Computed values

Q: What does DFT (PBEsol) give for CdCN2 [R-3m]?
A: The volume of the unit cell (hexagonal axes) is 156.2 Å³, the number of atoms in the cell is 12 and the volume per atom is 13.02 Å³.

Task: estimate the r2SCAN meta-GGA result for Na2CN2 [C2/m].
Answer: volume of the unit cell (10 atoms) 127.8 Å³ and volume per atom 12.78 Å³

Q: What does DFT (PBE) give for CaMgH4 [I41md]?
A: The volume of the unit cell is 302.3 Å³ and the number of formula units Z is 4.

Q: What does HSE06 hybrid DFT give for Zn2CdO3 [Cmc21]?
A: The volume of the unit cell (24 atoms) is 317.0 Å³.

Q: What does PET-OMat-S (machine-learned potential) give for CuPt-ordered Ga2PAs?
A: The volume of the unit cell (hexagonal axes) is 267.6 Å³ and the number of formula units Z is 3.

Q: What does r2SCAN meta-GGA give for Pd2GdGe [Pnma]?
A: The volume of the unit cell (16 atoms) is 296.2 Å³ and the volume per atom is 18.51 Å³.

Task: estimate the HSE06 hybrid DFT result for SnCu2S3 [Imm2].
Answer: volume of the unit cell 244.3 Å³, number of atoms in the cell 12 and volume per atom 20.36 Å³

Task: estimate the DFT-LDA result for L11 CuPt.
Answer: volume of the unit cell (hexagonal axes, 6 atoms) 78.11 Å³

Task: estimate the r2SCAN0 result for Y2CaNaF9 [P63].
Answer: volume of the unit cell (Z = 2) 320.8 Å³

Task: estimate the PET-OMat-S (machine-learned potential) result for AlCrTaC [P-6m2].
Answer: volume of the unit cell (8 atoms) 104.4 Å³ and volume per atom 13.05 Å³

Q: What does r2SCAN+U give for Fe4ZnCuO8 [F-43m]?
A: The volume of the unit cell is 600.3 Å³ and the number of atoms in the cell is 56.

Q: What does PET-OMAD-S (machine-learned potential) give for Zn2Ta3Zr [Fmm2]?
A: The volume of the unit cell (Z = 4) is 404.1 Å³.

Task: estimate the r2SCAN meta-GGA result for Pd8TiGe2 [C2/m].
Answer: volume of the unit cell (Z = 2) 331.1 Å³

Q: What does r2SCAN meta-GGA give for NbSiC2 [P3m1]?
A: The volume of the unit cell is 98.35 Å³ and the number of atoms in the cell is 8.

Task: estimate the r2SCAN meta-GGA result for TlP2N3F2 [P321].
Answer: volume of the unit cell (8 atoms) 110.2 Å³ and volume per atom 13.78 Å³

Task: estimate the r2SCAN+rVV10 result for PdFe2S4 [Cmmm].
Answer: volume of the unit cell 1213 Å³, number of formula units Z 10 and volume per atom 17.33 Å³

Task: estimate the r2SCAN meta-GGA result for CuAuBe4 [F-43m].
Answer: volume of the unit cell 235.4 Å³ and number of atoms in the cell 24

Q: What does r2SCAN meta-GGA give for FeLiNa3H6 [R-3m]?
A: The volume of the unit cell (hexagonal axes) is 381.2 Å³, the number of formula units Z is 3 and the volume per atom is 11.55 Å³.

Q: What does r2SCAN meta-GGA give for Zn2ScLa [Fm-3m]?
A: The volume of the unit cell is 364.0 Å³ and the number of formula units Z is 4.

Task: estimate the DFT-LDA result for Pt7Ru2 [P-31m].
Answer: volume of the unit cell 129.7 Å³, number of formula units Z 1 and volume per atom 14.41 Å³

Task: estimate the PBE+U result for Ni5BiO8 [R-3m].
Answer: volume of the unit cell (hexagonal axes, 42 atoms) 480.1 Å³ and volume per atom 11.43 Å³

Task: estimate the rigid-ion Morse (force field) result for MgBa2O3 [P-3m1].
Answer: volume of the unit cell (Z = 1) 98.09 Å³

Task: estimate the DFT (PBEsol) result for Ag7Au3 [C2/m].
Answer: volume of the unit cell (20 atoms) 334.6 Å³ and volume per atom 16.73 Å³

Task: estimate the r2SCAN meta-GGA result for NbHfF6 [Fm-3m].
Answer: volume of the unit cell 567.8 Å³ and number of formula units Z 4

Q: What does DFT (PBEsol) give for ordered Mg0.5Cd0.5Te0.25Se0.75 [Pm]?
A: The volume of the unit cell is 458.4 Å³ and the number of atoms in the cell is 16.

Q: What does OFR2 give for Ag8ScZr [P4/m]?
A: The volume of the unit cell is 173.7 Å³ and the number of atoms in the cell is 10.

Task: estimate the r2SCAN+rVV10 result for 2H-SiC [P63mc].
Answer: volume of the unit cell 41.24 Å³ and number of formula units Z 2

Q: What does r2SCAN meta-GGA give for ordered Cd0.5Zn0.5S0.25Te0.5Se0.25 [Pm]?
A: The volume of the unit cell (8 atoms) is 222.0 Å³.

Task: estimate the DFT (PBEsol) result for ordered Rb0.5K0.5S0.5Se0.5 [P3m1].
Answer: volume of the unit cell 133.6 Å³ and number of atoms in the cell 4

Task: estimate the r2SCAN meta-GGA result for V5B6 [Cmmm].
Answer: volume of the unit cell (Z = 2) 189.9 Å³ and volume per atom 8.630 Å³

Task: estimate the DFT-LDA result for diamond cubic Si [Fd-3m].
Answer: volume of the unit cell (8 atoms) 157.0 Å³

Task: estimate the HSE06 hybrid DFT result for Sr2SiO4 [Fddd].
Answer: volume of the unit cell (Z = 8) 851.4 Å³